DFT results

According to DFT-r2SCAN, Rb2Sr2(CO3)3 (I213) has a high-frequency dielectric constant of 2.52, an ε_ionic of 5.17, a refractive index of 1.59, a birefringence magnitude of 0.000, a R (below E_g) of 0.052 and an electronic polarizability volume of 19.1 Å³ per formula unit.